{"formula": "hawleyite (cadmium monosulfide)", "xc": "r²SCAN", "unit cell volume (Z = 4) [Å³]": 203.6}
{"formula": "Cr7Cd2Sn6", "sg": "P2/m, no. 10", "xc": "GGA-PBE", "unit-cell volume [Å³]": 301.4, "number of atoms in the cell": 15}
{"formula": "LiZrNi2H5", "sg": "P4/mmm, no. 123", "xc": "GGA-PBEsol", "cell volume V (9 atoms) [Å³]": 70.65}
{"formula": "scandium sesquitelluride", "sg": "R-3c, no. 167", "xc": "PET-OMat-S (machine-learned potential)", "unit cell volume (hexagonal axes, Z = 6) [Å³]": 921.1}
{"formula": "SrPd2Al", "sg": "Pnma", "xc": "r²SCAN", "volume of the unit cell (Z = 4) [Å³]": 324.6, "volume per atom [Å³]": 20.29}
{"formula": "C54 TiSi2", "sg": "Fddd", "xc": "GGA-PBEsol", "unit cell volume (Z = 8) [Å³]": 331.0}
{"formula": "CaYIr4", "sg": "F-43m, no. 216", "xc": "TM", "cell volume V (Z = 4) [Å³]": 422.9}
{"formula": "NbWVC3", "sg": "Amm2, no. 38", "xc": "MS-B86bl", "volume of the conventional unit cell [Å³]": 125.1, "number of formula units Z": 2}
{"formula": "Cu2BeSiTe4", "sg": "I-4, no. 82", "xc": "r2SCAN+rVV10", "cell volume V [Å³]": 395.0, "number of atoms in the cell": 16}
{"formula": "Sr7Mg16NiP16", "sg": "Cm, no. 8", "xc": "r2SCANh", "unit cell volume [Å³]": 1831, "number of formula units Z": 2}
{"formula": "Li4MgP2", "sg": "R-3m, no. 166", "xc": "HSE06", "conventional cell volume (hexagonal axes, 21 atoms) [Å³]": 310.2}
{"formula": "Co3Si5", "sg": "Cmcm, no. 63", "xc": "r²SCAN", "unit cell volume (32 atoms) [Å³]": 382.1}
{"formula": "AlTa4S8", "sg": "P63/mmc, no. 194", "xc": "r²SCAN", "volume of the unit cell (Z = 2) [Å³]": 464.6}
{"formula": "P2S7", "sg": "P-1, no. 2", "xc": "r2SCAN+rVV10", "unit cell volume [Å³]": 429.3, "number of atoms in the cell": 18}
{"formula": "MnFeCo", "sg": "I4mm, no. 107", "xc": "PET-OMat-S (machine-learned potential)", "cell volume (Z = 2) [Å³]": 68.99}
{"formula": "TaIr2", "sg": "Cmmm, no. 65", "xc": "GGA-PBEsol", "cell volume (12 atoms) [Å³]": 180.6}
{"formula": "SiNF", "sg": "P63mc", "xc": "r2SCAN+rVV10", "cell volume [Å³]": 67.80, "number of formula units Z": 2}
{"formula": "pyrite-type magnesium ditelluride", "xc": "GGA-PBE", "volume of the conventional unit cell (12 atoms) [Å³]": 359.0, "volume per atom [Å³]": 29.92}
{"formula": "zinc monoselenide", "sg": "P42/mnm, no. 136", "xc": "r2SCAN+D3(BJ)-ATM", "cell volume V [Å³]": 188.8, "number of formula units Z": 4}
{"formula": "Be2Zn2STe3", "sg": "Pm, no. 6", "xc": "r²SCAN", "cell volume [Å³]": 186.0, "number of formula units Z": 1, "volume per atom [Å³]": 23.26}
{"formula": "hexagonal InFeO3", "sg": "P63/mmc, no. 194", "xc": "HSE12s", "remark": "not the ground state", "unit cell volume (10 atoms) [Å³]": 116.5}
{"formula": "Sc3Pd2Zn", "sg": "P4/mmm, no. 123", "xc": "r²SCAN", "unit cell volume (6 atoms) [Å³]": 108.4, "volume per atom [Å³]": 18.06}
{"formula": "Cd2ZnTe3", "sg": "Cc, no. 9", "xc": "PET-OMAD-S (machine-learned potential)", "cell volume V (24 atoms) [Å³]": 768.2}
{"formula": "CdHgS2", "sg": "R3m", "xc": "Stillinger-Weber (force field)", "unit cell volume (hexagonal axes) [Å³]": 599.6, "number of formula units Z": 6}
{"formula": "RbMgMoCl6", "sg": "P312, no. 149", "xc": "r2SCAN+U+rVV10", "volume of the conventional unit cell [Å³]": 259.8, "number of formula units Z": 1, "volume per atom [Å³]": 28.87}
{"formula": "Ba3Zr2S7", "sg": "P42/mnm, no. 136", "xc": "GGA-PBEsol", "unit cell volume [Å³]": 1245, "number of atoms in the cell": 48, "volume per atom [Å³]": 25.94}
{"formula": "Rb2ZnGeS4", "sg": "I-42m, no. 121", "xc": "r²SCAN", "unit cell volume (16 atoms) [Å³]": 404.9}
{"formula": "Nb3Te2", "sg": "I4/mmm, no. 139", "xc": "r2SCAN+rVV10", "cell volume [Å³]": 225.5, "number of atoms in the cell": 10, "volume per atom [Å³]": 22.55}
{"formula": "ScGaN2", "sg": "P3m1, no. 156", "xc": "PET-OMat-S (machine-learned potential)", "cell volume V [Å³]": 52.92, "number of formula units Z": 1}
{"formula": "Ti6AuAs2", "sg": "P-62m, no. 189", "xc": "PET-MAD-S 1.6 (machine-learned potential)", "unit cell volume [Å³]": 149.3, "number of formula units Z": 1}
{"formula": "Bi8Ge7RuTe20", "sg": "Cm, no. 8", "xc": "r2SCAN+rVV10", "volume of the conventional unit cell [Å³]": 2213, "number of atoms in the cell": 72}
{"formula": "Y2PtCu", "sg": "Amm2, no. 38", "xc": "GGA-PBEsol", "volume of the conventional unit cell (Z = 2) [Å³]": 169.6}